Computed values

Cs2NiO3 in Cmcm was studied in r²SCAN, where its cell volume equals 460.6 Å³ and its number of formula units Z equals 4. PNS in P32 was studied in r²SCAN+D4, where its unit-cell volume equals 144.5 Å³, its number of atoms in the cell equals 9 and its volume per atom equals 16.06 Å³.